DFT results

formula & space group & functional & result \\
\hline
Ce$_{3}$Li$_{4}$Se$_{8}$ & R$\bar{3}$m, no. 166 & r2SCAN+rVV10 & unit cell volume (hexagonal axes) 1183 Å³; number of atoms in the cell 45 \\
CoF$_{6}$Rb$_{2}$Zn & Fm$\bar{3}$m, no. 225 & r2SCAN+U & unit-cell volume (40 atoms) 558.0 Å³; volume per atom 13.95 Å³ \\
cubic potassium metaniobate & - & r2SCAN & unit cell volume 63.84 Å³; number of atoms in the cell 5; volume per atom 12.77 Å³ \\
Cu$_{5}$Zr & F$\bar{4}$3m, no. 216 & PBEsol & volume of the conventional unit cell 312.9 Å³; number of formula units Z 4 \\
Sr3RuC4 & C2/m & r2SCAN & unit cell volume (16 atoms) 298.2 Å³ \\
ordered Mg$_{0.5}$Zn$_{0.5}$VF$_{5}$ & C2, no. 5 & SevenNet-0 (machine-learned potential) & volume of the conventional unit cell 369.5 Å³; number of atoms in the cell 28 \\
Fe$_{3}$Pt & P4/mmm, no. 123 & LDA & unit-cell volume 48.04 Å³; number of atoms in the cell 4; volume per atom 12.01 Å³ \\
Ag$_{2}$Cu$_{3}$ & P4/mmm, no. 123 & MEAM (force field) & conventional cell volume 137.9 Å³; number of atoms in the cell 10; volume per atom 13.79 Å³ \\
Br$_{4}$MgNi & C2/m, no. 12 & r2SCAN+rVV10 & unit cell volume (Z = 2) 298.8 Å³ \\
InGaPSb & P3m1 & BEEF-vdW & unit cell volume (4 atoms) 114.5 Å³ \\
Au$_{2}$Ta$_{3}$V & P1, no. 1 & r2SCAN & unit cell volume (6 atoms) 101.3 Å³ \\
CuHf3N4 & Pm-3m & PBEsol & cell volume V (8 atoms) 88.27 Å³ \\
Li$_{2}$Se$_{3}$Sn & Cc, no. 9 & r2SCAN+rVV10 & unit cell volume 605.5 Å³; number of formula units Z 4 \\
Ni$_{2}$Si$_{3}$ & I4/mmm, no. 139 & r2SCAN+rVV10 & cell volume V 118.5 Å³; number of atoms in the cell 10 \\
GeLi$_{5}$N$_{3}$ & Imm2, no. 44 & PBEsol & cell volume (18 atoms) 161.8 Å³ \\
TiMoWC$_3$ & P-6 & vdW-DF3-opt2 & unit cell volume (6 atoms) 62.63 Å³ \\